Calculated properties

crystal  space group  method  result
Rb4Cd2PbSn  Amm2  r2SCAN shifted to the HSE06 gap  refractive index n (λ → ∞) 3.34; ion-clamped dielectric constant 11.2; refractive index at 589 nm 4.03; zero-frequency electronic birefringence Δn(0) 0.726; birefringence at a wavelength of 589 nm 2.549; direct absorption edge (α = 1 μm⁻¹) 0.78 eV
KFeCl3  C2/m  r2SCAN+U+rVV10 shifted to the HSE06 gap  refractive index n (λ → ∞) 1.68; ion-clamped dielectric constant 2.82; refractive index at 589 nm 1.71; zero-frequency electronic birefringence Δn(0) 0.054; birefringence at a wavelength of 589 nm 0.060; ν_d 36
KZn2Cl5  P21/m  r2SCAN+rVV10 shifted to the HSE06 gap  refractive index n (λ → ∞) 1.62; ion-clamped dielectric constant 2.64; refractive index at 589 nm 1.65; zero-frequency electronic birefringence Δn(0) 0.037; birefringence at a wavelength of 589 nm 0.040; ν_d 44
ordered LaOI0.5Cl0.5  P4mm  r2SCAN shifted to the HSE06 gap  refractive index n (λ → ∞) 2.03; ion-clamped dielectric constant 4.12; refractive index at 589 nm 2.07; zero-frequency electronic birefringence Δn(0) 0.046; birefringence at a wavelength of 589 nm 0.048; ν_d 33